Simulation summary

formula & symmetry & theory & result \\
\hline
Ga$_{4}$Ir$_{4}$Sr$_{3}$ & I-43m & Eliashberg theory (on r2SCAN's linear response, with PBEsol's spin-orbit correction) & Sommerfeld coefficient γ in r2SCAN, with any correction for spin-orbit coupling 19.28 mJ/(mol K²); electron-phonon coupling λ in r2SCAN, with any correction for spin-orbit coupling 0.42; London penetration depth without defects in r2SCAN, with any correction for spin-orbit coupling 114 nm; product of λ and the phonons' mean square energy 88 meV²; logarithmic mean energy of the phonons that couple in r2SCAN, with any correction for spin-orbit coupling 12.0 meV \\
InBa$_{3}$Cl$_{3}$F$_{6}$ & P6$_{3}$/m & r²SCAN & energy above hull 0.0 meV/atom; cohesive energy 4.77 eV/atom; density 4.69 g/cm³ \\